Simulation summary

## defect chalcopyrite ZnAl2Se4
PET-OMAD-S (machine-learned potential) results
formation energy per atom: -0.8 eV per atom

## Sr2Mn2PdSb4 [#99]
r²SCAN results
magnetization M: 0.0 Bohr magnetons per atom

## calcite-type AlBO3
r²SCAN results
density: 3.60 g/cm³
energy relative to the most stable decomposition products: 1 meV per atom
atomisation energy per atom: 6.62 eV per atom

## PdPtBe [Cmcm]
r²SCAN results
average volume per atom: 13 A^3/atom

## body-centered cubic Nb
PBEsol results
Hill-averaged shear modulus GH: 32.45 GPa
Hill Young's modulus EH: 91.97 GPa
second-order elastic constant C11: 270.8 GPa
second-order elastic constant C12: 141.2 GPa
second-order elastic constant C44: 19.63 GPa
Poisson's ratio νH in the Hill approximation: 0.417
measured: shear modulus 37.5 GPa (bcc, polycrystal, 298 K), Young's modulus 104.9 GPa (bcc, polycrystal, 298 K), C11 246 GPa (bcc), C12 139 GPa (bcc, single crystal), C44 28.73 GPa (bcc, single crystal, 300 K, adiabatic), Poisson's ratio 0.397 (293 K, isotropic aggregate)

## LuSBr [#59]
the Bethe-Salpeter equation (on r2SCAN's bands) results
BSE binding energy of the lowest singlet exciton: 0.440 eV
energy offset ΔE of the lowest optically bright exciton from the lowest singlet state: 313 meV
ΔEST: 94.2 meV

## Sc2BiSbSe4Te2 [#8], 2D slab, 1 layer
LAK results
remark: doubtful: it includes the strain energy of another functional's geometry
formation energy per atom: -0.9 eV per atom

## ZnBe2S3 [Pmn21]
HSE06 results
calculated electronic band gap: 3.7 eV

## MnMoN2 [#57]
r²SCAN results
density: 7.39 g/cm³
atomisation energy per atom: 5.24 eV per atom

## Nb3SiB5 [#189]
r²SCAN results
average volume per atom: 10 A^3/atom

## KAgPdF4 [#47], no spin
r²SCAN results
density: 4.72 g/cm³
atomisation energy per atom: 3.43 eV per atom

## Ag5Pb2O6 [P-31m], Ga substituting for Pb, 1 in 4
PBE results
electronic density of states near the Fermi level (within about 0.4 eV): 0.071 states/eV per atom

## K2IF [#123]
PBE results
remark: doubtful: the cell and its end members may not have kept one structure
KI–KF mixing energy (Fm-3m endmembers as reference): 247.1 meV per atom

## Rh2CdIn [#225]
r²SCAN results
magnetization M: 0.0 Bohr magnetons per atom

## Au2AgSn [#187]
r²SCAN results
unit-cell edge length a: 4.259 Å
density: 11.82 g/cm³
mean distance to the closest neighbouring atom: 2.780 Å

## RuOCl2·2H2O [#12]
r2SCAN+rVV10 results
energy relative to the most stable decomposition products: 2 meV per atom